First-principles data

compound, space group, method, lowest optical phonon at the zone centre (negative if imaginary) [cm⁻¹]
MoSi, P213, r2SCAN meta-GGA, 120.9